| Crystal | Symmetry | Theory | Equilibrium volume predicted by a machine-learned interatomic potential [Å³/atom] | MLFF-predicted E_form after MLFF relaxation [eV/atom] | ΔE_MLIP vs. competing phases (all phases MLIP-relaxed) [meV atom⁻¹] |
|---|---|---|---|---|---|
| GeWO₅ | No. 85 | the learned potential PET-MAD, at its own relaxed structure and not DFT's | 12.19 | -2.060 | 39 |